DFT results

[r2SCAN] MgSiTeO₆ in P-31c: hole mass (in the ab plane) = 12 m_e, hole mass (along c) = 2.5 m_e
[r2SCAN+U] UAgTl₂Br₈ in P2/m: hole mass (along [101]) = 0.71 m_e, hole mass (along b) = 3.0 m_e, hole mass (along [10−1]) = 5.4 m_e